Calculated properties

compound & space group & theory & result \\
\hline
barium calcium tungstate & No. 87 & r2SCAN & unit cell volume (20 atoms) 296.6 Å³ \\
dinickel boride & No. 189 & PBEsol & unit-cell volume 77.83 Å³; number of formula units Z 3 \\
B31 nickel monosilicide & - & PBEsol & unit cell volume 94.46 Å³; number of atoms in the cell 8 \\
molybdenum phosphide & No. 194 & HSE12s+SOC & unit cell volume 56.09 Å³; number of atoms in the cell 4 \\
SnReO5 & Amm2 & PET-OMat-S (machine-learned potential) & unit cell volume 200.5 Å³; number of formula units Z 2 \\
MnNi6In & P4/mmm & SevenNet-l3i5 (machine-learned potential) & unit-cell volume 95.29 Å³; number of atoms in the cell 8 \\
In₄CuAg & No. 97 & r2SCAN & unit-cell volume 251.3 Å³; number of atoms in the cell 12 \\
(H₃O)Br·3H₂O & No. 4 & r²SCAN+rVV10 & unit-cell volume 518.6 Å³; number of formula units Z 4 \\
NiAs-type chromium antimonide & - & LDA & unit cell volume 73.83 Å³; number of atoms in the cell 4 \\
CuMgAs & No. 129 & r2SCAN & unit cell volume (18 atoms) 315.0 Å³ \\
PtMn₃ & No. 221 & PET-OMat-S (machine-learned potential) & unit cell volume (4 atoms) 52.33 Å³ \\
strontium orthogermanate & No. 70 & r2SCAN & cell volume 897.8 Å³; number of formula units Z 8; volume per atom 16.03 Å³ \\
MgCs₂F₄ & No. 139 & r²SCAN0 & unit-cell volume 253.8 Å³; number of atoms in the cell 14; volume per atom 18.13 Å³ \\
MnPO₄·6H₂O & No. 1 & r2SCAN & volume of the conventional unit cell 190.6 Å³; number of atoms in the cell 24; volume per atom 7.940 Å³ \\
Hf2SnSiO8 & Imm2 & PBEsol & unit-cell volume 268.0 Å³; number of atoms in the cell 24 \\
ZnHfN2 & Pmc21 & PBEsol & volume of the conventional unit cell (Z = 2) 105.2 Å³ \\
Hf₅Se₄ & No. 87 & r2SCAN & volume of the unit cell (Z = 2) 381.3 Å³; volume per atom 21.18 Å³ \\
PtNa₂C₆N₆ & No. 162 & r²SCAN-L & cell volume 248.5 Å³; number of formula units Z 1 \\
IrGd₆Cl₁₁ & No. 12 & r²SCAN+rVV10 & unit-cell volume 888.8 Å³; number of atoms in the cell 36; volume per atom 24.69 Å³ \\
Zn₃BeSeS₃ & No. 25 & optB88-vdW & volume of the conventional unit cell (8 atoms) 154.7 Å³ \\
Ir₂LaGeP & No. 129 & r²SCAN+SOC & cell volume (Z = 2) 176.5 Å³; volume per atom 17.65 Å³ \\
In₂AsN & No. 123 & PET-OMAD-S (machine-learned potential) & cell volume V 72.15 Å³; number of atoms in the cell 4 \\
Al₅AsP₃Sb & No. 8 & PBEsol & unit cell volume 449.5 Å³; number of atoms in the cell 20 \\
MgCuO₂ & No. 187 & MACE-MPA-0 (machine-learned potential) & unit-cell volume 44.74 Å³; number of formula units Z 1 \\